Computed values

r2SCAN with HSE06 band edges gives iron in an interstitial position in AlN a (+3/+2) triple donor level above the valence band of 0.47 eV, a (+3/+2) triple donor level below the conduction band of 5.13 eV, a (+2/+1) double donor level above the valence band of 2.42 eV, a (+2/+1) double donor level below the conduction band of 3.17 eV, a (+1/0) donor level above the valence band of 3.81 eV and a donor ionization energy (+1/0) of 1.79 eV.